Simulation summary

compound; symmetry; method; photon-energy span of the optically clear window above the lowest-lying plasmon mode [eV]; hyperbolic window width ΔE [eV]; CIELAB chroma C*ab; lightness index L*; a*; b* value
TlAg2S2; I4/mmm; r2SCAN meta-GGA; 0.45; 0.00; 9; 54; -7; -5